Computed values

defect chalcopyrite Ga2CdTe4 / r2SCAN meta-GGA / conventional cell volume (14 atoms): 459.5 Å³
Sn2RbF5 (space group #8) / r²SCAN+rVV10 / unit-cell volume: 293.3 Å³ / number of atoms in the cell: 16
PbZnF6 (space group #148) / DFT (PBEsol) / unit-cell volume (hexagonal axes): 343.2 Å³ / number of formula units Z: 3
Al3Zn5Ag3 (space group #160) / r2SCAN meta-GGA / conventional cell volume (hexagonal axes, 33 atoms): 512.2 Å³
FrAsSe3 (space group #4) / PET-MAD-S 1.6 (machine-learned potential) / unit cell volume: 357.8 Å³ / number of formula units Z: 2
FeScBa2O6 (space group #225) / r²SCAN-L (remark: not the ground state) / conventional cell volume (40 atoms): 512.9 Å³ / volume per atom: 12.82 Å³
Ni3CoSi8 (space group #221) / GFN1-xTB (tight binding) / unit cell volume (12 atoms): 174.2 Å³
TaNa3Se4 (space group #31) / r²SCAN+rVV10 / volume of the conventional unit cell: 471.8 Å³ / number of atoms in the cell: 16 / volume per atom: 29.49 Å³
FeGa2Al6 (space group P-62m) / r2SCAN meta-GGA / cell volume V: 138.9 Å³ / number of formula units Z: 1 / volume per atom: 15.43 Å³
In3GaTe2Se2 (space group P3m1) / PET-OMAD-S+D3(BJ) (machine-learned potential) / volume of the unit cell: 231.4 Å³ / number of atoms in the cell: 8 / volume per atom: 28.93 Å³
AmCs3F7 (space group #8) / r2SCAN meta-GGA / volume of the conventional unit cell: 515.2 Å³ / number of atoms in the cell: 22
Cs2AgSbI6 (space group P4/mmm) / LAK / unit cell volume: 462.0 Å³ / number of atoms in the cell: 10
Sn4Si5Ge (space group #44) / r²SCAN+rVV10 / unit cell volume (20 atoms): 512.5 Å³ / volume per atom: 25.62 Å³
CaBa2NSb (space group #123) / MACE-MPA-0+D3(BJ) (machine-learned potential) / cell volume V (Z = 1): 146.7 Å³
BiAgS2 (space group #152) / DFT (PBE) / cell volume (Z = 3): 288.7 Å³
CdHgSTe (space group #115) / r2SCAN meta-GGA / volume of the conventional unit cell: 242.4 Å³ / number of formula units Z: 2
NiTeBr (space group #12) / rev-vdW-DF2 / cell volume: 270.0 Å³ / number of formula units Z: 4
ZnCsSb (space group #194) / r2SCAN meta-GGA / cell volume (6 atoms): 219.4 Å³ / volume per atom: 36.56 Å³
IrRu2V5 (space group #139) / r2SCAN meta-GGA / cell volume V: 214.2 Å³ / number of formula units Z: 2
Pb4BaCl10 (space group #166) / r²SCAN+rVV10 / unit cell volume (hexagonal axes, 45 atoms): 1300 Å³
hexagonal Laves phase Os2La / BEEF-vdW / unit-cell volume: 234.6 Å³ / number of formula units Z: 4 / volume per atom: 19.55 Å³
Be2SnCdTe4 (space group #5) / DFT (PBEsol) / cell volume V (16 atoms): 441.6 Å³
PdPbS4 (space group P2/m) / rev-vdW-DF2 / cell volume (6 atoms): 117.8 Å³ / volume per atom: 19.64 Å³
Bi2Ga2In3 (space group #12) / r²SCAN+rVV10 / unit cell volume: 384.3 Å³ / number of formula units Z: 2
PdFe3Sb4 (space group #194) / DFT (PBEsol) / unit cell volume: 281.4 Å³ / number of atoms in the cell: 16
VClF2 (space group #9) / r²SCAN+U / cell volume: 246.4 Å³ / number of formula units Z: 4
CoFeO4H2 (space group #6) / r²SCAN+U / cell volume V (8 atoms): 61.52 Å³
InNaO (space group P4/mmm) / DFT (PBE) (remark: doubtful) / volume of the unit cell: 52.65 Å³ / number of atoms in the cell: 3
Al3Cu2Ag (space group #42) / r2SCAN meta-GGA / volume of the unit cell: 353.7 Å³ / number of formula units Z: 4 / volume per atom: 14.74 Å³
zinc-blende GaSb (space group #216) / PBE+D3(BJ) / conventional cell volume (Z = 4): 230.3 Å³ / volume per atom: 28.79 Å³
LiCo2Ni5 (space group Fmm2) / r2SCAN meta-GGA / volume of the conventional unit cell: 338.6 Å³ / number of atoms in the cell: 32
In2ScY5N2 (space group #139) / PET-MAD-S 1.6 (machine-learned potential) / volume of the conventional unit cell (20 atoms): 434.9 Å³ / volume per atom: 21.75 Å³